r²SCAN with HSE06 band edges gives the O vacancy (VO) in alumotantite (AlTaO₄) (defect on 8d at 0.23, 0.19, 0.08, under the growth conditions where it forms most easily) (remark: further charges may be stable) an E_f(q = +2, EF = E_VBM) of -5.29 eV, an E_f(q = +1, EF = E_VBM) of -1.52 eV and an E_f(q = 0, EF = E_VBM) of 2.60 eV. r²SCAN gives Ti₂PSb (space group #194) (+1% uniaxial deformation along [11-20]) a density of states N(E) averaged over approximately EF ± 0.2 eV of 0.364 states/eV per atom, a strain-induced change in total energy of 0.777 meV per atom and a longitudinal stress in uniaxial tension (+) or compression (−) of 1.499 GPa. r²SCAN gives MgFe₄P₁₂ (space group #204) a Mg magnetic moment of -0.04 Bohr magnetons. r²SCAN predicts that KSb(NO₃)F₃ (space group #61) has a mean net atomic charge of K from Bader analysis of 0.92 e, a mean net atomic charge of Sb from Bader analysis of 2.20 e, a mean net atomic charge of N from Bader analysis of 0.88 e, a mean net atomic charge of O from Bader analysis of -0.58 e and a mean net atomic charge of F from Bader analysis of -0.76 e. PET-OMat-S (machine-learned potential) gives CoPt₅Si₃ (space group #119) (remark: without LO-TO splitting) a maximum zone-center phonon frequency (no LO-TO splitting) of 393 cm-1. r²SCAN gives Ce₅Fe₂B₆ (space group #166) a mean net atomic charge of Ce from Bader analysis of 0.72 e, a mean net atomic charge of Fe from Bader analysis of -0.26 e and a mean net atomic charge of B from Bader analysis of -0.51 e. r²SCAN predicts that BaTaRuAs₂ (space group #119) (remark: metallic, and in good metals electrons carry most of the heat) has a Wiedemann–Franz electronic thermal conductivity at room temperature of 8.3 W/m-K, a ratio of bulk to shear moduli (K/G) of 3.44, a vl of 3.79 km/s, a transverse sound velocity of 1.73 km/s, a mean sound speed of 1.95 km/s, a ΘD of 206 K and an amorphous limit of the lattice thermal conductivity of 0.51 W/m-K. r²SCAN predicts that ScZrGa₆ (space group #123) has a bulk resistivity times mean free path along the axis where the product is largest of 14.5 ×10⁻¹⁶ Ω m². r²SCAN predicts that BiCuZrS₄ (space group #74) has a ratio of bulk to shear moduli (K/G) of 2.17, a vl of 4.67 km/s, a transverse sound velocity of 2.49 km/s, a mean sound speed of 2.78 km/s, a ΘD of 294 K and an amorphous limit of the lattice thermal conductivity of 0.68 W/m-K. optB88-vdW predicts that Li₄HfS₄ (space group #121) (remark: without LO-TO splitting) has a maximum zone-center phonon frequency (no LO-TO splitting) of 449 cm-1. r²SCAN predicts that YZrF7 (space group P21) has a V/N of 15 Å³/atom. r²SCAN predicts that Zr2V3Pt (space group P63/mmc) has a lattice parameter a of 5.122 Å and a lattice constant c of 8.762 Å.